Calculated properties

Formula  Space group  Functional  Result
Au2GaSn2Bi  P-4m2  PBEsol  cell volume V (6 atoms) 145.4 Å³
rhombohedral SbI3  R-3  PBE  cell volume V (hexagonal axes, 24 atoms) 1182 Å³